Computed values

According to r²SCAN+rVV10, Ag2Hg2I3 [C2/m] has a formation energy relative to the convex hull of 106 meV atom⁻¹, an E_coh of 1.88 eV atom⁻¹, a N(EF) of 0.12 per eV per atom, a Sommerfeld constant without mass enhancement of 1.96 mJ/(mol K²), a crystallographic density Dx of 6.72 g/cc and a ΔEf with SOC of -0.122 eV atom⁻¹. According to r²SCAN, Ca6PdAu5 [Cmmm] has a formation energy relative to the convex hull of 38 meV atom⁻¹, an E_coh of 3.60 eV atom⁻¹, a N(EF) of 0.62 per eV per atom, a Sommerfeld constant without mass enhancement of 17.6 mJ/(mol K²), a crystallographic density Dx of 7.98 g/cc and a ΔEf with SOC of -0.794 eV atom⁻¹. According to r²SCAN, SrMn7O12 [Im-3] has a formation energy relative to the convex hull of 0.0 meV atom⁻¹, an E_coh of 5.15 eV atom⁻¹, a N(EF) of 0.13 per eV per atom, a Sommerfeld constant without mass enhancement of 6.2 mJ/(mol K²) and a crystallographic density Dx of 5.45 g/cc. At the r²SCAN level, YCo4Zn [F-43m] shows a formation energy relative to the convex hull of 102 meV atom⁻¹, an E_coh of 4.15 eV atom⁻¹, a N(EF) of 1.01 per eV per atom, a Sommerfeld constant without mass enhancement of 14.28 mJ/(mol K²) and a crystallographic density Dx of 7.80 g/cc.